Calculated properties

Cd2SnSe3S in #8
functional: HSE06 hybrid DFT
conventional cell volume (Z = 2): 414.3 Å³
volume per atom: 29.59 Å³

V3IrB4 in #47
functional: r2SCAN meta-GGA
conventional cell volume: 73.44 Å³
number of atoms in the cell: 8

PtAu2InBi in P3m1
functional: HISS
unit cell volume: 246.3 Å³
number of formula units Z: 2
volume per atom: 24.63 Å³

SrCaBe4As4 in #164
functional: r2SCAN+rVV10
conventional cell volume (10 atoms): 182.2 Å³

CaSiN2 in P3121
functional: r2SCAN meta-GGA
unit cell volume (12 atoms): 146.3 Å³
volume per atom: 12.19 Å³

TaW3Co8 in #115
functional: DFT (PBEsol)
unit cell volume (12 atoms): 141.3 Å³

Au3GaO4 in #5
functional: r2SCAN meta-GGA
volume of the conventional unit cell (Z = 2): 235.0 Å³

Ca2HgGa in #225
functional: r2SCAN meta-GGA
unit cell volume (16 atoms): 407.8 Å³

AlBN2 in #115
functional: DFT (PBEsol)
unit cell volume: 32.25 Å³
number of formula units Z: 1

Cu9Al3Ge in P63/m
functional: r2SCAN meta-GGA
cell volume V: 321.4 Å³
number of formula units Z: 2
volume per atom: 12.36 Å³

Ga4AsBi3 in P-43m
functional: DFT-LDA
conventional cell volume (Z = 1): 226.7 Å³

half-Heusler LiInGe in F-43m
functional: HSE06 hybrid DFT
unit cell volume: 252.1 Å³
number of atoms in the cell: 12
volume per atom: 21.01 Å³